Calculated properties

VIrSi2 (space group Pmc21); MACE-MPA-0 (machine-learned potential); conventional cell volume: 105.5 Å³; number of atoms in the cell: 8
Y3Sc(OH)12 (space group Pm); r²SCAN+rVV10; conventional cell volume (28 atoms): 229.6 Å³
V3Ni12Ga (space group P4/mmm); DFT-r2SCAN; conventional cell volume: 175.2 Å³; number of atoms in the cell: 16
orthorhombic Ru2Si3; vdW-DF-cx; conventional cell volume (Z = 8): 549.2 Å³
TaS2 (space group R-3m); r²SCAN+D3(BJ); conventional cell volume (hexagonal axes, 9 atoms): 177.5 Å³
Li3LaFeN3 (space group R-3); r²SCAN+rVV10; conventional cell volume (hexagonal axes): 556.3 Å³; number of formula units Z: 6
In4SnO8 (space group C2/m); DFT-PBEsol; conventional cell volume (26 atoms): 372.2 Å³
TiNbSi2As2 (space group P4mm); PET-OMat-S (machine-learned potential); conventional cell volume: 97.08 Å³; number of formula units Z: 1